DFT results

Within DFT (r2SCAN), ErVB$_{4}$ (space group Pbam, orthorhombic) is found to have an elastic stiffness C11 of 517 GPa, an elastic stiffness C12 of 81.0 GPa, an elastic stiffness C13 of 101 GPa, an elastic stiffness C22 of 518 GPa, an elastic stiffness C23 of 110 GPa and an elastic stiffness C33 of 382 GPa. Within DFT (r2SCAN), Sc5Ir4Sn (space group P4/mmm) is found to have a Sn-site V$_{zz}$ of -18.0 ×10²¹ V/m² and a η$_{Q}$(Sn) of 0.00.